Computed values

Task: estimate the r²SCAN result for Zr3Ru6SnGe2 (Immm).
Answer: unit cell volume 377.0 Å³ and number of formula units Z 2

Q: What does r2SCAN+rVV10 give for NaCl-type NaBr?
A: The cell volume (Z = 4) is 201.8 Å³ and the volume per atom is 25.23 Å³.

Task: estimate the r²SCAN result for Zn4STe3 (Amm2).
Answer: cell volume V 419.4 Å³, number of formula units Z 2 and volume per atom 26.21 Å³

Q: What does r²SCAN give for CaCu2O3 (Cmmm)?
A: The unit-cell volume (Z = 2) is 142.0 Å³.